DFT results

| Crystal | Symmetry | Case | Theory | Remark | Result | measured |
|---|---|---|---|---|---|---|
| aluminum tantalum oxide (AlTa2O6) | P42/mnm, #136 | - | r2SCAN | - | bulk modulus 259 GPa | - |
| barium tin vanadium fluoride (BaSn2VF8) | P-1, #2 | - | r2SCAN+U | - | energy above hull 88 meV/atom; density 4.89 g/cm³; formation energy with spin-orbit coupling -2.963 eV/atom | - |
| lanthanum nickel rhodium germanide (LaNiRhGe2) | I-4m2, #119 | - | r2SCAN | - | quadrupole coupling size (Ge) 37.9 MHz; highest NQR line (Ge) 6.22 MHz | - |
| intermetallic HfAu | P4/nmm, #129 | - | r2SCAN | - | rms displacement along one axis at 0 K (Hf) 0.029 Å; rms displacement along one axis at 0 K (Au) 0.032 Å | - |
| amorphous Ge0.44As0.06Te0.5 | - | - | r2SCAN+rVV10 | a learned potential made the glass; this method failed its lab check; its conductivities tend to be low | Allen-Feldman thermal conductivity (600 K) 0.167 W/(m K) | - |
| tantalum nickel silicide (Ta3Ni2Si) | Fd-3m, #227 | - | r2SCAN | - | superconducting temperature at other mu star (0.10) 2.4 K; superconducting temperature at other mu star (0.16) 0.95 K | - |
| chromium nitride | Cmcm, #63 | - | r2SCAN shifted to the HSE06 gap | - | refractive index at 589 nm (along a) 3.85; refractive index at 589 nm (along b) 3.80; refractive index at 589 nm (along c) 4.92 | CrN (Fm-3m): refractive index 1.292 (film, at 193 nm); CrN (carlsbergite, Fm-3m): refractive index 2.439 (film, at 800 nm, spectroscopic ellipsometry) |
| intermetallic ScGa3 | R-3m, #166 | - | r2SCAN | - | energy of formation -0.5 eV/atom | - |
| palladium thiophosphate | P-3m1, #164 | Pd vacancy diffusion, ion charge: 2, path: the easiest | r2SCAN+rVV10 on a learned potential's paths | - | migration barrier 1.47 eV | - |
| strontium thiogallate | Cccm, #66 | for T = 300 K | r2SCAN | - | cubic forces at classical thermal displacements percent of harmonic 17; four phonon percent of heat carrying phonons scattering 7; tunnelling percent of conductivity 4 | - |
| calcium aluminum germanide (CaAl2Ge2) | P63/mmc, #194 | - | HSE06 | - | calculated band gap 0.0 eV | - |
| barium palladium sulfide (Ba6PdS5) | C2/m, #12 | - | r2SCAN+rVV10 | - | bulk modulus 44 GPa | - |
| PtP2O6F2 | P-3, #147 | - | r2SCAN+rVV10 | - | bulk over shear modulus 1.22; longitudinal sound speed 3.93 km/s; transverse sound speed 2.46 km/s; mean sound speed 2.71 km/s; Debye temperature 349 K; minimum lattice thermal conductivity 0.92 W/(m K) | - |
| Y4PtPSe2 | P2/m, #10 | - | r2SCAN | - | calculated band gap with spin-orbit coupling 0.00 eV | - |
| intermetallic TiPdPb(100) slab | P-4, #81 | - | r2SCAN | - | work function 4.2 eV | - |
| iridium titanium silicide (Ir2TiSi) | Cmcm, #63 | - | r2SCAN | - | resistivity times mean free path along worst axis 95.2 ×10⁻¹⁶ Ω m² | - |
| ordered Ga0.125Al0.875N | Cm, #8 | Si dopant on a Ga site, in the growth limit that most favours this defect | r2SCAN with HSE06 band edges | - | formation energy with Fermi level at valence band top (charge +1) -2.81 eV; formation energy with Fermi level at valence band top (charge 0) 2.36 eV; formation energy with Fermi level at valence band top (charge -1) 8.17 eV | - |
| intermetallic Y3RhGa3Sn2 | P-62m, #189 | - | r2SCAN | - | calculated band gap 0.0 eV | - |
| ordered Ba0.75Ca0.25S | Cmmm, #65 | - | LDA | doubtful: it includes the strain energy of another functional's geometry | energy of formation -2.2 eV/atom | - |
| laitakarite (Bi4Se3) | - | W as a dilute alloying solute | r2SCAN+rVV10 | it replaces Bi | heat of solution at saturation 2.28 eV; change of volume -11.4 Å³ per solute atom; solute moment 1.7 μB | - |
| amorphous Ni0.63Si0.2B0.17 | - | - | r2SCAN | a learned potential made the glass | density 7.35 g/cm³ | - |
| Na3NbOF6 | P212121 | - | r2SCAN | - | field gradient Vzz (Nb) -12.2 ×10²¹ V/m²; field gradient's asymmetry (Nb) 0.27; quadrupole coupling size (Nb) 94.5 MHz; highest NQR line (Nb) 15.7 MHz; field gradient Vzz (O) -4.29 ×10²¹ V/m²; field gradient's asymmetry (O) 0.08 | - |
| cesium beryllium fluoride (Cs2Be2F7) | C2/m, #12 | - | HSE06 | - | sizes of the largest moments within atomic spheres (F) 0.23 μB | - |
| AgCuHgSnS4 | I-4 | - | r2SCAN | may be too low, without LO-TO splitting | highest phonon frequency 345 cm-1 | - |
| ordered Sr0.5Ca0.5PdZn | P-3m1, #164 | - | r2SCAN | - | quadrupole coupling size (Ca) 0.480 MHz; highest NQR line (Ca) 0.103 MHz; field gradient Vzz (Pd) 4.20 ×10²¹ V/m²; field gradient's asymmetry (Pd) 0.00; quadrupole coupling size (Pd) 67.0 MHz; highest NQR line (Pd) 20.1 MHz | - |
| cesium sodium arsenide (CsNa2As) | Pmmn, #59 | - | r2SCAN+rVV10 | - | distance to the next valence band 0.04 eV | - |
| intermetallic MgTi3Fe4 | R-3m, #166 | - | EAM (force field) | - | bulk modulus 139 GPa | - |
| rubidium actinium zirconium oxide (Rb3Ac3ZrO8) | R-3m, #166 | - | r2SCAN | - | volume 21 Å³/atom | - |
| RbAu(SeO4)2 | C2/m, #12 | - | r2SCAN | - | electronic permittivity 3.31; ionic permittivity 3.20; refractive index 1.82; birefringence 0.438; reflectance below the gap 0.084; electronic polarisability 19.7 Å³ per formula unit | - |
| K2Cu(SO4)2·6H2O | P21/c, #14 | - | r2SCAN | - | energy of formation -1.3 eV/atom | - |
| Ba2MgAu3Zn4 | P-4m2 | Ag substituting for Mg, 1 in 4 | SevenNet-0 (machine-learned potential) | - | substitution energy 0.0 eV | - |
| strontium palladium platinum germanide (SrPdPtGe2) | I-4m2, #119 | - | r2SCAN | - | width of hyperbolic range 0.00 eV; mean interband ε2 from 800 to 2500 nm 23 | - |